tetragonal Y6In3O2 in I4/mmm
functional: r2SCAN
energy below which phonons contribute half of the electrical resistivity at 77 K: 11 meV